Computed values

* I4/mmm In(101) on P-4m2 InGaAs2(112) [zincblende (110)]: r2SCAN+rVV10 with HSE06 band edges (remark: this method failed a lab check: a barrier's change between two metals on one substrate) electron barrier 0.19 eV, hole barrier 0.37 eV
* ZrSe2 monolayer contacted by Cd(0001): r2SCAN+rVV10 with HSE06 band edges (remark: this method failed a lab check: a barrier's change between two contacts, against spectra) electron barrier 0.211 eV, hole barrier 0.832 eV
* Im-3m Nb(100) on Fd-3m Ca2Ta2O7(100): r2SCAN+rVV10 with HSE06 band edges (remark: this method failed a lab check: a barrier's change between two metals on one substrate) electron barrier 0.27 eV, hole barrier 3.44 eV
* Sc/AlGaAs2(001) metal-semiconductor junction: r2SCAN with HSE06 band edges (remark: this method failed a lab check: a barrier's change between two contacts on one III–V crystal; this method failed a lab check: a barrier's change between two nitrides or other such compounds on Si or Ge) electron barrier 0.49 eV, hole barrier 1.25 eV
* cubic HfRu(111) on a rhombohedral La2GeI2(0001) substrate: r2SCAN+rVV10 with HSE06 band edges (remark: this method failed a lab check: a barrier's change between two metals on one substrate) electron barrier -0.09 eV, hole barrier 0.73 eV
* 4H-SiC covered by amorphous Hf0.6Ti0.4O2: r2SCAN with hybrid band edges (remark: a learned potential made the glass; this method failed a lab check: barrier for electrons) electron barrier 0.229 eV
* orthorhombic AuSn4(010) on a cubic BP(100) substrate: r2SCAN+rVV10 with HSE06 band edges (remark: this method failed a lab check: a barrier's change between two metals on one substrate) electron barrier 1.37 eV, hole barrier 0.577 eV
* Hf2Au/GaAs(100) metal-semiconductor junction: r2SCAN with HSE06 band edges (remark: this method failed its lab check) electron barrier 0.38 eV, hole barrier 0.84 eV
* cubic Mo(110) on a trigonal CaMg2As2(0001) substrate, lattice match 3: r2SCAN+rVV10 with HSE06 band edges (remark: this method failed a lab check: a barrier's change between two metals on one substrate) electron barrier 0.404 eV, hole barrier 1.44 eV
* Cu/In2AsP(110) metal-semiconductor junction: r2SCAN with HSE06 band edges (remark: this method failed a lab check: a barrier's change between two contacts on one III–V crystal; this method failed a lab check: a barrier's change between two nitrides or other such compounds on Si or Ge) electron barrier -0.139 eV, hole barrier 0.890 eV
* InSe monolayer contacted by PdTe2: r2SCAN+rVV10 with HSE06 band edges (remark: this method failed a lab check: a barrier's change between two contacts, against spectra) electron barrier 0.665 eV, hole barrier 1.747 eV
* Zn(0001)/tetragonal zirconia-structured HfO2(001) interface: r2SCAN+rVV10 with HSE06 band edges electron barrier 1.28 eV
* Si(001)/CoSi2(001) heterointerface of the sevenfold type with Te atoms occupying Si sites, 1.69×10¹⁴ cm⁻²: r²SCAN (remark: a lone dopant may differ; an idealized interface; this method failed its lab check) electron barrier 0.40 eV, hole barrier 0.37 eV
* tetragonal YSi2(001) on a trigonal CuScS2(11-20) substrate: r2SCAN+rVV10 with HSE06 band edges (remark: this method failed a lab check: a barrier's change between two metals on one substrate) electron barrier 0.896 eV, hole barrier 0.952 eV
* Fd-3m LuIr2(100) on Cmc21 Ca3Ti2O7(100): r2SCAN+rVV10 with HSE06 band edges (remark: this method failed a lab check: a barrier's change between two metals on one substrate) electron barrier 0.350 eV, hole barrier 3.68 eV
* orthorhombic CuSe2(010) on a tetragonal Cu2ZnGeSe4(103) substrate: r2SCAN+rVV10 with HSE06 band edges (remark: this method failed a lab check: a barrier's change between two metals on one substrate) electron barrier 0.403 eV, hole barrier 0.392 eV